Simulation summary

We ran v2-sregTM on monoclinic Ag4In5(100) in C2/m (thickness t = 5.0 Å) and found that its density of states within about 0.2 eV of the Fermi energy is 0.449 states/eV per atom.

When orthorhombic Ca3MnCuO5 in Imm2 is calculated with PBEsol, the density of states within about 0.4 eV of the Fermi energy is 0.183 states/eV per atom, the spin polarization ratio near the Fermi energy is -19.80 %, the Hill shear modulus is 68.27 GPa, the E_Hill is 172.3 GPa, the highest Γ-point phonon frequency of the simulation cell is 661.4 1/cm and the largest local magnetic moment (spin contribution) is 2.769 μ_B.